Simulation summary

Task: estimate the r²SCAN result for PbHfSiO5 in C2/c (-1.5% biaxial strain in the (100) plane).
Answer: unit-cell parameter a 6.931 Å, lattice parameter b 9.065 Å, lattice parameter c 7.381 Å, D_calc 7.739 g cm⁻³, average nearest-neighbor distance ⟨dNN⟩ 1.806 Å and shortest O–X distance (X in the first shell) 1.637 Å

Q: What does r²SCAN give for the Pt_{Al} defect in rhombohedral perovskite BiAlO3 (1 of 8 replaced)?
A: The unit-cell parameter a is 5.437 Å, the lattice parameter c is 13.43 Å, the average of the 6 shortest interatomic distances from the doping site is 2.097 Å and the change in average atomic volume is 2.984 %.

Q: What does GGA-PBEsol give for NbVMn2 in P4/mmm?
A: The unit-cell parameter a is 2.933 Å, the lattice parameter c is 5.892 Å, the D_calc is 8.311 g cm⁻³, the average nearest-neighbor distance ⟨dNN⟩ is 2.520 Å and the shortest interatomic distance d_min is 2.495 Å.

Q: What does r²SCAN give for TiMo4Al in C2/m (under uniaxial strain of +0.75% in the [001] direction)?
A: The unit-cell parameter a is 9.805 Å, the lattice parameter b is 3.168 Å, the lattice parameter c is 6.365 Å, the D_calc is 8.098 g cm⁻³, the average nearest-neighbor distance ⟨dNN⟩ is 2.656 Å and the shortest Mo–X distance (X in the first shell) is 2.614 Å.

Q: What does r²SCAN give for Co4Si in I4/m (no spin)?
A: The unit-cell parameter a is 5.397 Å, the lattice parameter c is 3.468 Å, the D_calc is 8.673 g cm⁻³ and the average nearest-neighbor distance ⟨dNN⟩ is 2.394 Å.

Q: What does GGA-PBEsol give for Sn3Zn2SeTe4 in R3m?
A: The unit-cell parameter a is 4.214 Å, the lattice parameter c is 51.75 Å, the D_calc is 6.736 g cm⁻³ and the average nearest-neighbor distance ⟨dNN⟩ is 2.948 Å.

Task: estimate the r2SCAN+D3(BJ) result for TaWS3Te in P3m1 (+3% uniaxial strain along [1-100]).
Answer: unit-cell parameter a 3.404 Å, lattice parameter c 12.59 Å, D_calc 7.879 g cm⁻³, average nearest-neighbor distance ⟨dNN⟩ 2.491 Å, shortest Ta–X distance (X in the first shell) 2.468 Å and maximum first-shell Ta–neighbour separation r_max 2.500 Å

Task: estimate the HSE result for CdZn4Se2Te3 in R3m (under uniaxial strain of -1% in the [1-100] direction).
Answer: unit-cell parameter a 4.245 Å, lattice parameter c 52.79 Å, D_calc 5.492 g cm⁻³, average nearest-neighbor distance ⟨dNN⟩ 2.572 Å, shortest Te–X distance (X in the first shell) 2.631 Å and maximum first-shell Te–neighbour separation r_max 2.804 Å